DFT results

r2SCAN predicts that SrPdIn in Pnma (remark: without LO-TO splitting) has a top zone-centre optical mode of 146 1/cm.
vdW-DF-cx predicts that MgPt2In in P4/mmm has a DOS near EF (about ±0.2 eV) of 0.256 states/eV per atom and a mean Fermi speed of 9.942 10⁵ m/s.
DD-RSH-CAM predicts that a Ti-on-C substitution (TiC) in orthorhombic Si2(CN2)N2 in #41 has an E_ZPL (electron capture, initial charge +1) of 4.88 eV, a Franck–Condon shift for electron capture at charge +1 of 1.26 eV, an average phonon energy for electron capture in charge state +1 of 72 meV, a classical barrier for nonradiative electron capture in the +1 charge state of 2.62 eV, an Eem (radiative e⁻ capture, initial charge +1) of 3.63 eV and an emission linewidth at 300 K for electron capture by the +1 charge state of 0.75 eV.
r2SCAN predicts that L10 TiAl (uniaxial [110] strain of +2.25%) has a V/N of 16.2 Å³ per atom.